DFT results

| formula | symmetry | method | remark | result |
|---|---|---|---|---|
| BaCuSb | P-6m2, no. 187 | CAM-B3LYP | - | computed band gap 2.74 eV |
| Mg5Al7O16 | P2/m | DFT-r2SCAN | - | resistivity times mean free path along worst axis 154 ×10⁻¹⁶ Ω m²; spin polarisation of current -100 % |
| Zr3CuZn2 | P4mm | PBEsol+SOC | doubtful: it includes the strain energy of another functional's geometry | formation energy -0.17 eV/atom |
| Fm-3m Pd(111) on P41212 TeO2(101) | - | r2SCAN+rVV10 | - | shortest distance across 2.16 Å; interface dipole 0.457 eV |